DFT results

According to r2SCAN, AgAuAl$_{2}$O$_{4}$ (P$\bar{6}$m2, #187) has a lattice parameter a of 2.890 Å, a cell length c of 12.24 Å, a theoretical density of 7.931 g cm⁻³ and an average nearest-neighbor distance of 1.967 Å.

According to PBEsol, Cd$_{3}$ZnS$_{3}$Te (R3m, #160) has a lattice parameter a of 8.276 Å, a cell length c of 10.28 Å, a theoretical density of 5.115 g cm⁻³, an average nearest-neighbor distance of 2.452 Å and a shortest interatomic distance d$_{min}$ of 2.358 Å.